| crystal | space group | functional | plasma frequency along the a axis [eV] | Drude plasma frequency for E ∥ b [eV] | ωp (E ∥ c) [eV] | ħω_p (largest principal component) [eV] |
|---|---|---|---|---|---|---|
| Ge2Te3 | R-3m, #166 | r²SCAN+rVV10 | 4.73 | 4.73 | 3.49 | 4.73 |